Simulation summary

According to r²SCAN, BaZnP$_{2}$O$_{7}$ (P-1) has a highest mode slope of 3.8 cm-1/GPa, a highest mode Gruneisen parameter of 0.17, a least Gruneisen parameter of modes from 50 cm-1 of 0.0 and a bulk modulus of 55 GPa.